Simulation summary

Task: estimate the r²SCAN result for parawollastonite (CaSiO3) [P21/c].
Answer: O a-axis RMS displacement at 298 K 0.096 Å, rms vibrational amplitude of O in the b direction at 298 K 0.089 Å and root mean square atomic displacement (O, ∥ c, 298 K) 0.091 Å

Q: What does r2SCAN+rVV10 give for wurtzite cadmium selenide?
A: The root mean square atomic displacement (Cd, ∥ c, 298 K) is 0.151 Å, the Cd RMS displacement ⊥ c at 298 K is 0.149 Å, the root mean square atomic displacement (Se, ∥ c, 298 K) is 0.131 Å and the Se RMS displacement ⊥ c at 298 K is 0.132 Å.

Task: estimate the r²SCAN result for orthorhombic Pd$_{3}$Ta$_{2}$S$_{8}$ [Pbam, orthorhombic].
Answer: S a-axis RMS displacement at 298 K 0.093 Å, rms vibrational amplitude of S in the b direction at 298 K 0.091 Å and root mean square atomic displacement (S, ∥ c, 298 K) 0.088 Å

Task: estimate the r²SCAN result for Na2CoSe2 [Ibam].
Answer: Se a-axis RMS displacement at 298 K 0.142 Å, rms vibrational amplitude of Se in the b direction at 298 K 0.132 Å and root mean square atomic displacement (Se, ∥ c, 298 K) 0.120 Å

Task: estimate the r²SCAN result for orthorhombic TiAcAsO$_{2}$ [Cmcm, orthorhombic].
Answer: As a-axis RMS displacement at 298 K 0.067 Å, rms vibrational amplitude of As in the b direction at 298 K 0.073 Å, root mean square atomic displacement (As, ∥ c, 298 K) 0.072 Å, O a-axis RMS displacement at 298 K 0.083 Å, rms vibrational amplitude of O in the b direction at 298 K 0.069 Å and root mean square atomic displacement (O, ∥ c, 298 K) 0.079 Å

Q: What does r²SCAN give for monoclinic AlScCaSiO$_{6}$ [C2, monoclinic]?
A: The O a-axis RMS displacement at 298 K is 0.078 Å, the rms vibrational amplitude of O in the b direction at 298 K is 0.082 Å and the root mean square atomic displacement (O, ∥ c, 298 K) is 0.078 Å.

Q: What does r2SCAN+rVV10 give for orthorhombic Ag$_{3}$Sm$_{2}$CsTe$_{5}$ [Cmcm, orthorhombic]?
A: The Cs a-axis RMS displacement at 298 K is 0.143 Å, the rms vibrational amplitude of Cs in the b direction at 298 K is 0.138 Å, the root mean square atomic displacement (Cs, ∥ c, 298 K) is 0.134 Å, the Ag a-axis RMS displacement at 298 K is 0.142 Å, the rms vibrational amplitude of Ag in the b direction at 298 K is 0.148 Å and the root mean square atomic displacement (Ag, ∥ c, 298 K) is 0.156 Å.

Q: What does r2SCAN+U give for orthorhombic VUO$_{5}$ [Pbcm, orthorhombic]?
A: The U a-axis RMS displacement at 298 K is 0.054 Å, the rms vibrational amplitude of U in the b direction at 298 K is 0.059 Å, the root mean square atomic displacement (U, ∥ c, 298 K) is 0.061 Å, the V a-axis RMS displacement at 298 K is 0.083 Å, the rms vibrational amplitude of V in the b direction at 298 K is 0.060 Å and the root mean square atomic displacement (V, ∥ c, 298 K) is 0.077 Å.

Task: estimate the r²SCAN result for monoclinic Zr$_{4}$Sr$_{4}$O$_{11}$ [Pm, monoclinic].
Answer: O a-axis RMS displacement at 298 K 0.090 Å, rms vibrational amplitude of O in the b direction at 298 K 0.103 Å and root mean square atomic displacement (O, ∥ c, 298 K) 0.095 Å

Task: estimate the r2SCAN+U result for trigonal InMnBiO$_{6}$ [P$\bar{3}$1c, trigonal].
Answer: root mean square atomic displacement (O, ∥ c, 298 K) 0.081 Å and O RMS displacement ⊥ c at 298 K 0.075 Å

Q: What does r2SCAN+U give for orthorhombic SnCoMgO$_{4}$ [Imma, orthorhombic]?
A: The Mg a-axis RMS displacement at 298 K is 0.073 Å, the rms vibrational amplitude of Mg in the b direction at 298 K is 0.074 Å, the root mean square atomic displacement (Mg, ∥ c, 298 K) is 0.072 Å, the Co a-axis RMS displacement at 298 K is 0.073 Å, the rms vibrational amplitude of Co in the b direction at 298 K is 0.071 Å and the root mean square atomic displacement (Co, ∥ c, 298 K) is 0.070 Å.

Task: estimate the r²SCAN result for monoclinic Sc$_{2}$MnSe$_{2}$S$_{2}$ [Cm, monoclinic].
Answer: Mn a-axis RMS displacement at 298 K 0.108 Å, rms vibrational amplitude of Mn in the b direction at 298 K 0.120 Å, root mean square atomic displacement (Mn, ∥ c, 298 K) 0.120 Å, Sc a-axis RMS displacement at 298 K 0.092 Å, rms vibrational amplitude of Sc in the b direction at 298 K 0.087 Å and root mean square atomic displacement (Sc, ∥ c, 298 K) 0.085 Å

Task: estimate the r2SCAN+U+rVV10 result for Al2VCl8 [C2/c].
Answer: Al a-axis RMS displacement at 298 K 0.142 Å, rms vibrational amplitude of Al in the b direction at 298 K 0.155 Å, root mean square atomic displacement (Al, ∥ c, 298 K) 0.122 Å, V a-axis RMS displacement at 298 K 0.137 Å, rms vibrational amplitude of V in the b direction at 298 K 0.150 Å and root mean square atomic displacement (V, ∥ c, 298 K) 0.112 Å

Q: What does r2SCAN+U give for rhombohedral CrMn$_{3}$La$_{3}$SrO$_{12}$ [R3, rhombohedral]?
A: The root mean square atomic displacement (Sr, ∥ c, 298 K) is 0.084 Å, the Sr RMS displacement ⊥ c at 298 K is 0.077 Å, the root mean square atomic displacement (La, ∥ c, 298 K) is 0.073 Å, the La RMS displacement ⊥ c at 298 K is 0.071 Å, the root mean square atomic displacement (Mn, ∥ c, 298 K) is 0.055 Å and the Mn RMS displacement ⊥ c at 298 K is 0.055 Å.

Q: What does r²SCAN give for monoclinic Nb$_{8}$Cu$_{2}$O$_{21}$ [C2/m, monoclinic]?
A: The Cu a-axis RMS displacement at 298 K is 0.191 Å, the rms vibrational amplitude of Cu in the b direction at 298 K is 0.081 Å, the root mean square atomic displacement (Cu, ∥ c, 298 K) is 0.119 Å, the Nb a-axis RMS displacement at 298 K is 0.058 Å, the rms vibrational amplitude of Nb in the b direction at 298 K is 0.053 Å and the root mean square atomic displacement (Nb, ∥ c, 298 K) is 0.057 Å.

Q: What does r²SCAN give for X2-Y2SiO5 [C2/c]?
A: The Y a-axis RMS displacement at 298 K is 0.070 Å, the rms vibrational amplitude of Y in the b direction at 298 K is 0.073 Å, the root mean square atomic displacement (Y, ∥ c, 298 K) is 0.066 Å, the Si a-axis RMS displacement at 298 K is 0.064 Å, the rms vibrational amplitude of Si in the b direction at 298 K is 0.064 Å and the root mean square atomic displacement (Si, ∥ c, 298 K) is 0.070 Å.

Q: What does r²SCAN give for Al2CO [Pna21]?
A: The O a-axis RMS displacement at 298 K is 0.069 Å, the rms vibrational amplitude of O in the b direction at 298 K is 0.064 Å and the root mean square atomic displacement (O, ∥ c, 298 K) is 0.064 Å.

Q: What does r2SCAN+rVV10 give for orthorhombic bismuth triselenide?
A: The Bi a-axis RMS displacement at 298 K is 0.133 Å, the rms vibrational amplitude of Bi in the b direction at 298 K is 0.119 Å, the root mean square atomic displacement (Bi, ∥ c, 298 K) is 0.128 Å, the Se a-axis RMS displacement at 298 K is 0.118 Å, the rms vibrational amplitude of Se in the b direction at 298 K is 0.115 Å and the root mean square atomic displacement (Se, ∥ c, 298 K) is 0.114 Å.

Task: estimate the r2SCAN+rVV10 result for hexagonal WTeSe [P$\bar{6}$m2, hexagonal].
Answer: root mean square atomic displacement (W, ∥ c, 298 K) 0.066 Å, W RMS displacement ⊥ c at 298 K 0.073 Å, root mean square atomic displacement (Te, ∥ c, 298 K) 0.074 Å, Te RMS displacement ⊥ c at 298 K 0.076 Å, root mean square atomic displacement (Se, ∥ c, 298 K) 0.072 Å and Se RMS displacement ⊥ c at 298 K 0.078 Å

Task: estimate the r²SCAN result for orthorhombic Ba$_{5}$B$_{3}$O$_{9}$F [Pnma, orthorhombic].
Answer: Ba a-axis RMS displacement at 298 K 0.103 Å, rms vibrational amplitude of Ba in the b direction at 298 K 0.100 Å, root mean square atomic displacement (Ba, ∥ c, 298 K) 0.094 Å, B a-axis RMS displacement at 298 K 0.094 Å, rms vibrational amplitude of B in the b direction at 298 K 0.096 Å and root mean square atomic displacement (B, ∥ c, 298 K) 0.089 Å

Task: estimate the r2SCAN+U result for K2Co(SeO4)2·2H2O [P-1].
Answer: O a-axis RMS displacement at 298 K 0.130 Å, rms vibrational amplitude of O in the b direction at 298 K 0.138 Å and root mean square atomic displacement (O, ∥ c, 298 K) 0.147 Å

Task: estimate the r²SCAN result for double perovskite OsNd$_{2}$LiO$_{6}$.
Answer: Os a-axis RMS displacement at 298 K 0.060 Å, rms vibrational amplitude of Os in the b direction at 298 K 0.061 Å, root mean square atomic displacement (Os, ∥ c, 298 K) 0.058 Å, O a-axis RMS displacement at 298 K 0.083 Å, rms vibrational amplitude of O in the b direction at 298 K 0.083 Å and root mean square atomic displacement (O, ∥ c, 298 K) 0.081 Å

Task: estimate the r²SCAN result for tetragonal Li$_{2}$CN$_{2}$ (lithium carbodiimide) [I4/mmm, tetragonal].
Answer: root mean square atomic displacement (Li, ∥ c, 298 K) 0.141 Å, Li RMS displacement ⊥ c at 298 K 0.121 Å, root mean square atomic displacement (C, ∥ c, 298 K) 0.110 Å, C RMS displacement ⊥ c at 298 K 0.104 Å, root mean square atomic displacement (N, ∥ c, 298 K) 0.110 Å and N RMS displacement ⊥ c at 298 K 0.123 Å

Task: estimate the r²SCAN result for monoclinic InCuSeS [Cc, monoclinic].
Answer: Cu a-axis RMS displacement at 298 K 0.137 Å, rms vibrational amplitude of Cu in the b direction at 298 K 0.136 Å, root mean square atomic displacement (Cu, ∥ c, 298 K) 0.128 Å, In a-axis RMS displacement at 298 K 0.110 Å, rms vibrational amplitude of In in the b direction at 298 K 0.107 Å and root mean square atomic displacement (In, ∥ c, 298 K) 0.108 Å

Q: What does r²SCAN give for Y3NS3 [Pnma]?
A: The S a-axis RMS displacement at 298 K is 0.085 Å, the rms vibrational amplitude of S in the b direction at 298 K is 0.084 Å and the root mean square atomic displacement (S, ∥ c, 298 K) is 0.096 Å.

Task: estimate the r²SCAN result for orthorhombic TaGaBa$_{4}$O$_{8}$ [Cmmm, orthorhombic].
Answer: Ba a-axis RMS displacement at 298 K 0.083 Å, rms vibrational amplitude of Ba in the b direction at 298 K 0.073 Å, root mean square atomic displacement (Ba, ∥ c, 298 K) 0.083 Å, Ga a-axis RMS displacement at 298 K 0.075 Å, rms vibrational amplitude of Ga in the b direction at 298 K 0.066 Å and root mean square atomic displacement (Ga, ∥ c, 298 K) 0.074 Å

Q: What does r²SCAN give for orthorhombic CaIrO$_{3}$ (calcium iridate) [Pnma, orthorhombic]?
A: The Ca a-axis RMS displacement at 298 K is 0.073 Å, the rms vibrational amplitude of Ca in the b direction at 298 K is 0.083 Å, the root mean square atomic displacement (Ca, ∥ c, 298 K) is 0.081 Å, the Ir a-axis RMS displacement at 298 K is 0.052 Å, the rms vibrational amplitude of Ir in the b direction at 298 K is 0.052 Å and the root mean square atomic displacement (Ir, ∥ c, 298 K) is 0.055 Å.

Q: What does r2SCAN+rVV10 give for Ba2GeAs2 [P21/c]?
A: The Ba a-axis RMS displacement at 298 K is 0.110 Å, the rms vibrational amplitude of Ba in the b direction at 298 K is 0.105 Å, the root mean square atomic displacement (Ba, ∥ c, 298 K) is 0.105 Å, the Ge a-axis RMS displacement at 298 K is 0.101 Å, the rms vibrational amplitude of Ge in the b direction at 298 K is 0.110 Å and the root mean square atomic displacement (Ge, ∥ c, 298 K) is 0.097 Å.

Task: estimate the r2SCAN+rVV10 result for rhombohedral K$_{3}$Rb$_{4}$CsI$_{8}$ [R$\bar{3}$m, rhombohedral].
Answer: root mean square atomic displacement (I, ∥ c, 298 K) 0.192 Å and I RMS displacement ⊥ c at 298 K 0.193 Å

Q: What does r2SCAN+U+rVV10 give for monoclinic Ti$_{2}$CsCl$_{7}$ [P2$_{1}$/m, monoclinic]?
A: The Cl a-axis RMS displacement at 298 K is 0.152 Å, the rms vibrational amplitude of Cl in the b direction at 298 K is 0.141 Å and the root mean square atomic displacement (Cl, ∥ c, 298 K) is 0.155 Å.

Task: estimate the r²SCAN result for Na2Mg2FeH8 [Pbam].
Answer: Fe a-axis RMS displacement at 298 K 0.086 Å, rms vibrational amplitude of Fe in the b direction at 298 K 0.082 Å, root mean square atomic displacement (Fe, ∥ c, 298 K) 0.066 Å, H a-axis RMS displacement at 298 K 0.167 Å, rms vibrational amplitude of H in the b direction at 298 K 0.163 Å and root mean square atomic displacement (H, ∥ c, 298 K) 0.159 Å

Q: What does r²SCAN give for HgB4O7 [Pmn21]?
A: The Hg a-axis RMS displacement at 298 K is 0.088 Å, the rms vibrational amplitude of Hg in the b direction at 298 K is 0.093 Å, the root mean square atomic displacement (Hg, ∥ c, 298 K) is 0.085 Å, the B a-axis RMS displacement at 298 K is 0.060 Å, the rms vibrational amplitude of B in the b direction at 298 K is 0.062 Å and the root mean square atomic displacement (B, ∥ c, 298 K) is 0.060 Å.